Computed values

Compound	Space group	Method	Result
MgSnTe2	P3m1	r²SCAN+rVV10	cell volume (4 atoms) 134.9 Å³
Ti5VCo4	P4/mmm	r2SCAN meta-GGA	unit cell volume (10 atoms) 136.9 Å³
ScGaZnO4	R3m	DFT (PBE)	conventional cell volume (hexagonal axes) 246.4 Å³; number of atoms in the cell 21
Au2GaAlSe4	I-42m	B1WC	unit cell volume 380.6 Å³; number of formula units Z 2
AcAlO3	Pm-3m	HSE06 hybrid DFT	unit cell volume 57.05 Å³; number of formula units Z 1
KBiZr2O6	P4/mmm	DFT (PBE)	unit-cell volume 143.6 Å³; number of atoms in the cell 10
Zr3N2O3	Cmcm	DFT (PBEsol)	volume of the unit cell 451.5 Å³; number of atoms in the cell 32
YHf4Ru5	P4/mmm	DFT (PBEsol)	unit cell volume 170.0 Å³; number of formula units Z 1
CaPt5As	R-3	r2SCAN meta-GGA	unit cell volume (hexagonal axes) 729.1 Å³; number of formula units Z 6
Mo5Co3Pt2	P4/mmm	DFT (PBE)	unit cell volume 139.2 Å³; number of atoms in the cell 10; volume per atom 13.92 Å³
YBiPuO2	I4mm	r2SCAN meta-GGA	conventional cell volume (Z = 2) 204.8 Å³; volume per atom 20.48 Å³
α-Sc	-	DFT (PBEsol)	unit cell volume (2 atoms) 47.29 Å³; volume per atom 23.65 Å³
AcHO2	P2_1	r2SCAN meta-GGA	cell volume (Z = 2) 117.5 Å³; volume per atom 14.69 Å³
SrFeSi4O10	P4/ncc	r²SCAN+U	unit cell volume 872.3 Å³; number of atoms in the cell 64
Ti4CN2	Cmcm	r²SCAN+rVV10	volume of the conventional unit cell 294.8 Å³; number of formula units Z 4
EuAtCl	Pnma	r²SCAN+rVV10	conventional cell volume 374.2 Å³; number of formula units Z 4